Computed values

Cs<sub>4</sub>UNp<sub>3</sub>Se<sub>8</sub> (cesium uranium neptunium selenide) (R-3m)
functional: r2SCAN+rVV10
number of 5f electrons per neptunium atom in filled states: 4.2
centre of gravity of the occupied Np 5f states with respect to the Fermi energy: -1.24 eV
number of 4p electrons per selenium atom in filled states: 4.7
centre of gravity of the occupied Se 4p states with respect to the Fermi energy: -3.42 eV

K<sub>2</sub>BaInAs<sub>2</sub> (potassium barium indium arsenide) (Pmc2<sub>1</sub>)
functional: r2SCAN+rVV10
number of 5p electrons per indium atom in filled states: 2.0
number of 4s electrons per arsenic atom in filled states: 1.7
centre of gravity of the occupied As 4s states with respect to the Fermi energy: -10.30 eV
number of 4p electrons per arsenic atom in filled states: 4.4
centre of gravity of the occupied As 4p states with respect to the Fermi energy: -2.07 eV

TaVGe (tantalum vanadium germanide) (Pnma)
functional: r2SCAN meta-GGA
number of 5d electrons per tantalum atom in filled states: 4.1
centre of gravity of the occupied Ta 5d states with respect to the Fermi energy: -2.75 eV
number of 3d electrons per vanadium atom in filled states: 4.0
centre of gravity of the occupied V 3d states with respect to the Fermi energy: -1.91 eV
number of 4s electrons per germanium atom in filled states: 1.3
centre of gravity of the occupied Ge 4s states with respect to the Fermi energy: -10.13 eV

C<sub>7</sub>H<sub>4</sub>O<sub>3</sub>Pb (P2<sub>1</sub>/c)
functional: r2SCAN+rVV10
number of 2p electrons per carbon atom in filled states: 2.7
C 2p-band center vs. VBM (occupied states): -5.05 eV
number of 2p electrons per oxygen atom in filled states: 4.7
O 2p-band center vs. VBM (occupied states): -3.72 eV